First-principles data

According to r2SCAN, monoclinic Lu₂BaF₈ (space group No. 12) has an E_above_hull of 0.0 meV/atom, an E_coh of 5.99 eV/atom and a ρ_calc of 7.15 g/cm^3.
According to r2SCAN, tetragonal WNbLiO₆ (space group No. 113) has an E_above_hull of 4 meV/atom, an E_coh of 6.25 eV/atom, a ρ_calc of 6.20 g/cm^3 and a ΔE_f with SOC of -2.577 eV/atom.
According to r2SCAN+rVV10, monoclinic Cs₂O₂Br (space group No. 12) has an E_above_hull of 36 meV/atom, an E_coh of 3.15 eV/atom and a ρ_calc of 3.85 g/cm^3.
According to r2SCAN, NdZnPO (space group R-3m) (remark: 4f levels left out) has an E_above_hull of 0.0 meV/atom and a ρ_calc of 5.99 g/cm^3.